DFT results

Compound  Space group  Method  Result
rock-salt ScSe  Fm-3m  PBE  cell volume V (8 atoms) 163.7 Å³; volume per atom 20.46 Å³
Ca2PtRhSi2  P21/m  r2SCAN  cell volume V 237.8 Å³; number of formula units Z 2
Bi-I  -  r2SCAN  cell volume V (hexagonal axes) 219.5 Å³; number of atoms in the cell 6
La6CoNi2  P21/c  r2SCAN  cell volume V (18 atoms) 519.7 Å³; volume per atom 28.87 Å³
TiVMoRuN2  C2  optPBE-vdW  cell volume V 139.2 Å³; number of formula units Z 2
ZnCd2HgS3Se  Pm  SevenNet-l3i5 (machine-learned potential)  cell volume V (8 atoms) 205.7 Å³; volume per atom 25.71 Å³
Sr2TiRuO6  P4/mmm  PET-OMAD-S (machine-learned potential)  cell volume V 118.0 Å³; number of formula units Z 1
RaAuSb  P63/mmc  r2SCAN+rVV10  cell volume V 194.9 Å³; number of atoms in the cell 6
C9H10NO9Sm  P-1  r2SCAN+rVV10  cell volume V 603.0 Å³; number of atoms in the cell 60
ZrSn2S3Se3  P3m1  PET-OMAD-S+D3(BJ) (machine-learned potential)  cell volume V (9 atoms) 199.8 Å³
KNaCd2Bi2  P4mm  r2SCAN  cell volume V (6 atoms) 191.2 Å³
SmSc2Pd3  P4/mmm  PBEsol  cell volume V 113.3 Å³; number of atoms in the cell 6
Zn2Hg2Se3S  Pm  HSE06  cell volume V 202.1 Å³; number of formula units Z 1; volume per atom 25.27 Å³
ScAsTe  P4/nmm  PBEsol  cell volume V (6 atoms) 128.1 Å³
K2BaO2  P-3m1  PBEsol  cell volume V (Z = 1) 105.9 Å³
TaMn3Pd12  I4/mmm  r2SCAN  cell volume V 480.6 Å³; number of atoms in the cell 32
Ga2AlB3N6  P-62m  rev-vdW-DF2  cell volume V 151.4 Å³; number of atoms in the cell 12
NaRhGeO4  P4122  r2SCAN  cell volume V 315.3 Å³; number of formula units Z 4
KCd(CO3)F  P-6c2  r2SCAN  cell volume V (14 atoms) 202.4 Å³; volume per atom 14.46 Å³
CoFeSc2GaO7  Pmma  r2SCAN+U  cell volume V 542.4 Å³; number of atoms in the cell 48
GdIr3Pt2  Cmmm  r2SCAN  cell volume V (Z = 2) 210.4 Å³
InAl2NP2  P3m1  r2SCAN  cell volume V (12 atoms) 221.7 Å³; volume per atom 18.48 Å³
In4S3  C2/m  r2SCAN  cell volume V 1512 Å³; number of atoms in the cell 56
CdI2-type HfSe2  -  r2SCAN+rVV10  cell volume V 75.59 Å³; number of atoms in the cell 3
InGaAl2N4  P3m1  SevenNet-l3i5 (machine-learned potential)  cell volume V (8 atoms) 97.57 Å³; volume per atom 12.20 Å³
CsRb2LaI6  R3  mBEEF  cell volume V (hexagonal axes) 1725 Å³; number of atoms in the cell 30
BaNiCu2  R-3m  PET-OMat-S (machine-learned potential)  cell volume V (hexagonal axes, 12 atoms) 253.2 Å³
Mn4Fe3RuNi4Ga4  P-43m  PBEsol  cell volume V (Z = 1) 186.6 Å³; volume per atom 11.66 Å³
Ta3IrO8  P2/m  PBE  cell volume V 142.6 Å³; number of atoms in the cell 12; volume per atom 11.89 Å³
Y2O2Cl5  Cmmm  PBEsol  cell volume V 454.7 Å³; number of formula units Z 2
TaNbRu3  Cmcm  PET-OMat-S (machine-learned potential)  cell volume V 318.5 Å³; number of atoms in the cell 20
Cu7Hf16N16Se12  R3m  r2SCAN  cell volume V (hexagonal axes, 153 atoms) 2329 Å³